Computed values

Compound	Space group	Method	Bulk modulus [GPa]
AuLuO2	P63/mmc	HSE	130
InCu5Pd6	Cmmm	r²SCAN	167
CaO2	P3121	r2SCAN+rVV10	106
Sr4TeS3	Pm-3m	vdW-DF3-opt1	48
Ni2Y5Sb	I4/mcm	r²SCAN	67
Ca2Pt3O8	R-3m	r²SCAN	133
AuNi2Se4	P-1	r²SCAN	32
BiTa2Cs3O9	P-3m1	GGA-PBEsol	147